Cd(NH3)2F2 (C2/m, no. 12) | r2SCAN+rVV10 | energy above the ground-state hull 0.0 meV/atom | E_coh 3.42 eV/atom | density ρ 3.27 g/cc